formula	symmetry	system	functional	remark	result
LaCuSi2	Cmcm	-	r²SCAN	-	field gradient Vzz (La) -3.90 ×10²¹ V/m²; field gradient's asymmetry (La) 0.50; quadrupole coupling size (La) 19.4 MHz; highest NQR line (La) 4.05 MHz; field gradient Vzz (Cu) 0.37 ×10²¹ V/m²; field gradient's asymmetry (Cu) 0.62
antifluorite Mg<sub>2</sub>C	-	P in an interstitial position (P<sub>i</sub>)	the study of a defect in DD-RSH-CAM (with r²SCAN's lattice and size correction)	-	defect's donor level by DD-RSH-CAM, below the conduction-band bottom 0.37 eV; defect's deepest level by DD-RSH-CAM, from the nearer band edge 0.37 eV
ZnBeGe<sub>2</sub>N<sub>4</sub>	I-4, no. 82	C-for-N substitution (C<sub>N</sub>), chemical potentials set by the host's decomposition products	r²SCAN with HSE06 band edges	further charges may be stable	formation energy with Fermi level at valence band top (charge 0) 2.79 eV; formation energy with Fermi level at valence band top (charge -1) 4.40 eV
CaCl<sub>2</sub>(H<sub>2</sub>O)<sub>2</sub> in bilayer form	-	-	r²SCAN+rVV10	this method failed a lab check: normal stiffness	normal stiffness 94.7 GPa/nm
SrMnO(BO3)	Pnma	at 300 K	r²SCAN+U	-	frequency below which heat is carried (50%) 64 cm-1; frequency below which heat is carried (90%) 252 cm-1
NaInW<sub>2</sub>O<sub>8</sub>	P2/c, no. 13	T = 600 K	r²SCAN	-	median speed (heat carriers along the worst direction) 1.2 km/s; median lifetime (heat carriers along the worst direction) 4.6 ps
Fe<sub>2</sub>Ir	C2/m, no. 12	-	r²SCAN	-	bulk modulus 225 GPa
V3Te4	C2/m	Te 3d core level, reference: NiTe2, in space group 164	r²SCAN	-	binding energy from the Fermi level 572.30 eV; binding energy shift -0.32 eV; initial state part of the shift -0.81 eV; screening part of the shift 0.48 eV